Simulation summary

SCAN run on lime (CaO) finished: formation energy = -3.29 eV/atom; vs measured: formation enthalpy = -635.09 kJ/mol
r²SCAN run on Ba₂MgCuZn₂ (space group Ibam) finished: zz component of the Zn electric-field-gradient tensor in its principal axis system = 1.98 ×10²¹ V/m², asymmetry parameter of the electric field gradient at Zn = 0.85, absolute value of eQV_zz/h at the zinc nucleus = 5.84 MHz, highest Zn NQR frequency = 1.58 MHz
HSE06 run on Mn₅SnO₈ (space group P1) finished: largest unsigned sphere-projected magnetic moment among manganese sites = 4.17 Bohr magnetons, largest unsigned sphere-projected magnetic moment among oxygen sites = 0.13 Bohr magnetons
r²SCAN run on Cs₂LiAg₃F₁₂ (space group R3̄) finished: Cs 5p orbital occupancy per atom = 6.0, occupied Cs 5p band center relative to the valence band maximum = -4.56 eV, Ag 4d orbital occupancy per atom = 8.9, occupied Ag 4d band center relative to the valence band maximum = -3.01 eV, F 2p orbital occupancy per atom = 5.6, occupied F 2p band center relative to the valence band maximum = -2.09 eV
r²SCAN run on Zr₃ZnAl (space group Cmcm) finished: absolute value of eQV_zz/h at the aluminum nucleus = 0.434 MHz, highest Al NQR frequency = 0.130 MHz
r2SCAN+SOC run on Cd₂P₃Cl (space group C2/c) finished: Seebeck coefficient at zero doping and T = 900 K = -317 μV K⁻¹
r²SCAN run on Gd₃MnAlS₇ (space group P6₃), (101̄0) facet, terminated by a half layer of Mn over 2 S, from the bulk band edges finished: surface ionization potential (IP) = 5.05 eV
GGA-PBEsol run on NbPt₂ (space group Immm), +3% uniaxial strain along [010] finished: density of electronic states g(E) within roughly 0.2 eV on either side of the Fermi level = 0.529 states/eV per atom, ⟨vF⟩ = 6.402 10⁵ m/s, E(ε) − E(0) = 10.22 meV/atom, tension-positive uniaxial stress = 7.187 GPa
LDA run on Ti2V2W3Zn (space group P4/mmm) finished: crystal density = 11.77 g/cc, energy relative to the most stable decomposition products = 34 meV/atom, Fermi-level density of states = 0.90 per eV per atom
r²SCAN run on Zr2N (space group I41/amd) finished: plasma frequency = 3.3 eV, rms Fermi velocity = 0.38 ×10⁶ m/s, electron–phonon coupling-weighted log-average phonon energy ħω_log = 22 meV, Allen–Dynes root-mean-square phonon frequency ω2 = 32 meV, λ⟨ω²⟩ = 490 meV², phonon energy at which the cumulative electron-phonon coupling λ(ω) reaches half its total = 20 meV
HSE06 run on UIrS₄ (space group P2/m) finished: calculated Eg (direct) = 1.93 eV
r²SCAN run on Ti₂MnSi₃ (space group P6₃/mmc) finished: distance between the nearest manganese and silicon atoms = 2.37 angstrom, distance between the nearest titanium and silicon atoms = 2.75 angstrom